Calculated properties

Q: What does r²SCAN give for MnGe2 (I4/mcm, No. 140)?
A: The states at the Fermi level per eV per atom of its element (Mn 3d) is 0.72, the states at the Fermi level per eV per atom of its element (Ge 4s) is 0.031 and the states at the Fermi level per eV per atom of its element (Ge 4p) is 0.27.

Task: estimate the r²SCAN result for Ho3WB7 (Cmcm, No. 63).
Answer: states at the Fermi level per eV per atom of its element (Ho 5d) 0.18, states at the Fermi level per eV per atom of its element (W 5d) 0.29 and states at the Fermi level per eV per atom of its element (B 2p) 0.049

Q: What does r²SCAN give for La7Mg (Fm-3m, No. 225)?
A: The states at the Fermi level per eV per atom of its element (La 5d) is 0.93 and the states at the Fermi level per eV per atom of its element (La 4f) is 0.11.

Task: estimate the r²SCAN result for BaPt4In4 (P4_2/nmc, No. 137).
Answer: states at the Fermi level per eV per atom of its element (Ba 5d) 0.33, states at the Fermi level per eV per atom of its element (Pt 5d) 0.29, states at the Fermi level per eV per atom of its element (In 5s) 0.082 and states at the Fermi level per eV per atom of its element (In 5p) 0.51

Q: What does r²SCAN give for V6CoGa (Pm-3, No. 200)?
A: The states at the Fermi level per eV per atom of its element (V 3d) is 1.28, the states at the Fermi level per eV per atom of its element (Co 3d) is 0.66, the states at the Fermi level per eV per atom of its element (Ga 4s) is 0.031 and the states at the Fermi level per eV per atom of its element (Ga 4p) is 0.15.

Task: estimate the r²SCAN result for TaNb2Se4 (C2/m, No. 12).
Answer: states at the Fermi level per eV per atom of its element (Ta 5d) 1.16, states at the Fermi level per eV per atom of its element (Nb 4d) 0.31 and states at the Fermi level per eV per atom of its element (Se 4p) 0.082

Q: What does r2SCAN+rVV10 give for CrCl2F4 (C2/m, No. 12)?
A: The states at the Fermi level per eV per atom of its element (Cr 3d) is 1.76, the states at the Fermi level per eV per atom of its element (Cl 3p) is 0.28 and the states at the Fermi level per eV per atom of its element (F 2p) is 0.21.

Task: estimate the r²SCAN result for Mg4ZrAg (P4/mmm, No. 123).
Answer: states at the Fermi level per eV per atom of its element (Zr 4d) 1.42 and states at the Fermi level per eV per atom of its element (Ag 4d) 0.021

Q: What does r²SCAN give for Sc4CoTe (P2_1/m, No. 11)?
A: The states at the Fermi level per eV per atom of its element (Sc 3d) is 0.61, the states at the Fermi level per eV per atom of its element (Co 3d) is 0.23, the states at the Fermi level per eV per atom of its element (Te 5s) is 0.010 and the states at the Fermi level per eV per atom of its element (Te 5p) is 0.041.

Q: What does r2SCAN+rVV10 give for Sc5Te8 (C2/m)?
A: The states at the Fermi level per eV per atom of its element (Sc 3d) is 0.11, the states at the Fermi level per eV per atom of its element (Te 5s) is 0.004 and the states at the Fermi level per eV per atom of its element (Te 5p) is 0.38.

Q: What does r2SCAN+rVV10 give for Sn4Te3Se (Cmmm, No. 65)?
A: The states at the Fermi level per eV per atom of its element (Sn 5s) is 0.002, the states at the Fermi level per eV per atom of its element (Sn 5p) is 0.013, the states at the Fermi level per eV per atom of its element (Te 5s) is 0.002, the states at the Fermi level per eV per atom of its element (Te 5p) is 0.003 and the states at the Fermi level per eV per atom of its element (Se 4p) is 0.004.

Q: What does r²SCAN give for Ta2Ru3Zn (P4/mmm, No. 123)?
A: The states at the Fermi level per eV per atom of its element (Ta 5d) is 0.27, the states at the Fermi level per eV per atom of its element (Ru 4d) is 0.33 and the states at the Fermi level per eV per atom of its element (Zn 3d) is 0.006.